According to r²SCAN+SOC, rhombohedral CaRhZn$_{2}$ (R3m) has an energy of formation of -0.39 eV/atom.

At the DFT (LDA) level, orthorhombic AgAu (Pbcm) (2/2 SL) shows a theoretical band gap of 0.00 eV.

At the DFT-r2SCAN level, rhombohedral Ni$_{3}$AuSi$_{6}$ (R$\bar{3}$m) shows a shear modulus of 64.9 GPa, a Young's modulus of 172 GPa, a Poisson ratio of 0.33, a density of 6.59 g/cm³, a hydrostatic bulk modulus of 165 GPa and a universal anisotropy index of 1.1.

According to DFT-r2SCAN, monoclinic K$_{3}$(HF)$_{2}$(HSO$_{4}$)(SO$_{4}$) (C2) has a mean electron mass of 0.56 m_e.

According to HSE06 + spin-orbit coupling, the InP–MgSe heterointerface (substrate: InP(110)) has a hole barrier from the first layer into the second of 1.398 eV, a theoretical first layer's gap of 1.384 eV and a theoretical second layer's gap of 3.533 eV.

At the r²SCAN+U+rVV10 level, triclinic FeSb$_{2}$F$_{8}$ (P$\bar{1}$) shows a mean phonon frequency (Fe) of 209 cm-1, a mean phonon frequency (Sb) of 159 cm-1 and a mean phonon frequency (F) of 267 cm-1.

According to r²SCAN+U+rVV10, monoclinic Pb$_{2}$CuCl$_{6}$ (P2$_{1}$/c) has a mean Bader basin volume (Pb) of 22.5 Å³, a mean Bader basin volume (Cu) of 10.6 Å³ and a mean Bader basin volume (Cl) of 27.5 Å³.

At the r²SCAN+rVV10 level, C8H6Cl4CuN4 (P21/c) shows an energy above hull of 276 meV/atom, a cohesive energy of 4.65 eV/atom and a density of 2.14 g/cm³.

At the r²SCAN+rVV10 level, rhombohedral HgCd$_{4}$Po$_{5}$ (R3m) shows a mean Bader basin volume (Hg) of 32.4 Å³, a mean Bader basin volume (Cd) of 26.9 Å³ and a mean Bader basin volume (Po) of 47.6 Å³.

According to r²SCAN+rVV10, monoclinic C$_{14}$H$_{10}$CoN$_{8}$O$_{2}$ (C2/m) (remark: has imaginary modes; without LO-TO splitting) has a top optical phonon of 3255 cm-1.

According to DFT-HSE06, the Al$_{\mathrm{Si}}$-Al$_{\mathrm{Si}}$ associate in Si has a binding energy (positive if they attract) (Al_Si(-1) + Al_Si(-1) + 2 h⁺ → Al_Si–Al_Si(0)) of 0.67 eV, a binding energy (positive if they attract) (Al_Si(-1) + Al_Si(-1) + h⁺ → Al_Si–Al_Si(-1)) of 0.21 eV and a binding energy (positive if they attract) (Al_Si(-1) + Al_Si(-1) → Al_Si–Al_Si(-2)) of -0.83 eV.

According to DFT-r2SCAN, rhombohedral CsIO$_{3}$ (R3m) (-0.8% (0001) biaxial strain) (remark: without LO-TO splitting) has a top optical phonon of 771 cm-1.

At the DFT-PBEsol level, orthorhombic RbNa$_{2}$F$_{3}$ (Immm) shows an energy of formation of -2.66 eV/atom.

According to DFT-r2SCAN, monoclinic Ti$_{2}$Nb$_{4}$C$_{3}$As$_{3}$ (C2/c) has a mean Bader basin volume (Ti) of 9.0 Å³, a mean Bader basin volume (Nb) of 12.5 Å³, a mean Bader basin volume (C) of 12.6 Å³ and a mean Bader basin volume (As) of 20.6 Å³.

At the r²SCAN+rVV10 level, a (110)-oriented orthorhombic AgCu$_{2}$AsS$_{4}$ surface (Pmn2$_{1}$) shows a surface energy of 0.38 J/m2.

According to r²SCAN+rVV10, Fm-3m Ag(111) on I4/mcm TlInSe2(110) has a shortest distance across of 2.76 Å and an interface dipole of 0.849 eV.